Calculated properties

## cubic BN(110) on a cubic RuAl(110) substrate
r2SCAN+rVV10 results
remark: this method missed its lab check
out-of-plane ε_∞ of the film: 4.48